Calculated properties

| formula | symmetry | method | mean Bader charge (La) [e] | mean Bader charge (Co) [e] | mean Bader charge (Zn) [e] |
|---|---|---|---|---|---|
| La2Co2Zn15 | R-3m | r2SCAN | 1.40 | -0.14 | -0.17 |